DFT results

* Tl6Si2O7 [P-3, trigonal]: HSE computed lowest direct bandgap 2.18 eV, computed E_g^SOC 2.06 eV, computed direct band gap with SOC 2.09 eV
* claudetite II (diarsenic trioxide) [P2_1/c, monoclinic]: GW (G0W0 from r²SCAN) computed lowest direct bandgap 5.75 eV, quasiparticle weight at the valence band maximum 0.79, spectral weight of the quasiparticle peak at the CBM 0.82, computed E_g^SOC 5.49 eV, computed direct band gap with SOC 5.74 eV; vs experiment: band gap = 4.0 eV (monoclinic)
* Ag2CuNpO6 [C2/m, monoclinic]: HSE computed lowest direct bandgap 1.06 eV, computed E_g^SOC 0.67 eV, computed direct band gap with SOC 1.05 eV
* Rb2Y2PaSe6 [C2/m, monoclinic]: HSE computed lowest direct bandgap 2.13 eV